Computed values

| Formula | Theory | Remark | Result |
|---|---|---|---|
| CoSn on amorphous ZrO2 | DFT (r2SCAN) | a learned potential made the glass | vacuum work function of the separated metal slab 4.319 eV; W_sep (unrelaxed) 0.384 J m-2 |
| largely disordered Zn3Nb in contact with amorphous alumina | DFT (r2SCAN) | a learned potential made the glass | vacuum work function of the separated metal slab 3.863 eV; W_sep (unrelaxed) 1.861 J m-2 |
| crystalline Os3Ti on amorphous Al2O3 with 4.5 O/nm² between them | DFT (r2SCAN) | a learned potential made the glass | vacuum work function of the separated metal slab 4.881 eV; W_sep (unrelaxed) 2.372 J m-2 |
| MgPt in contact with amorphous alumina | DFT (r2SCAN) | a learned potential made the glass | vacuum work function of the separated metal slab 3.433 eV; W_sep (unrelaxed) 1.952 J m-2 |
| crystalline AlTc in contact with amorphous zirconia | DFT (r2SCAN) | a learned potential made the glass | vacuum work function of the separated metal slab 4.515 eV; W_sep (unrelaxed) 2.251 J m-2 |
| crystalline IrNi in contact with amorphous hafnium silicate, with 7 O/nm² at the interface | DFT (r2SCAN) | a learned potential made the glass | vacuum work function of the separated metal slab 6.090 eV; W_sep (unrelaxed) 0.875 J m-2 |
| crystalline AlTa on amorphous HfO2 with 7 O/nm² between them | DFT (r2SCAN) | a learned potential made the glass | vacuum work function of the separated metal slab 4.661 eV; W_sep (unrelaxed) 2.936 J m-2 |
| largely disordered Cd3Lu in contact with amorphous zirconia, with 4.5 O/nm² at the interface | DFT (r2SCAN) | a learned potential made the glass | vacuum work function of the separated metal slab 4.284 eV |
| crystalline Ta3AlN4 in contact with amorphous zirconia, with 7 O/nm² at the interface | DFT (r2SCAN) | a learned potential made the glass | vacuum work function of the separated metal slab 6.050 eV |
| Pb3Ti on amorphous ZrO2 | DFT (r2SCAN) | a learned potential made the glass | vacuum work function of the separated metal slab 3.712 eV; W_sep (unrelaxed) 1.009 J m-2 |
| Ti3Hf in contact with amorphous zirconia | DFT (r2SCAN) | a learned potential made the glass | vacuum work function of the separated metal slab 3.588 eV; W_sep (unrelaxed) 4.571 J m-2 |
| AlFe in contact with amorphous zirconia | DFT (r2SCAN) | a learned potential made the glass | vacuum work function of the separated metal slab 4.090 eV; W_sep (unrelaxed) 2.293 J m-2 |
| crystalline HfTaC2 in contact with amorphous alumina, with 4.5 O/nm² at the interface | DFT (r2SCAN) | a learned potential made the glass | vacuum work function of the separated metal slab 4.646 eV |
| crystalline Zr3WN4 on amorphous ZrO2 with 4.5 O/nm² between them | DFT (r2SCAN) | a learned potential made the glass | vacuum work function of the separated metal slab 5.509 eV |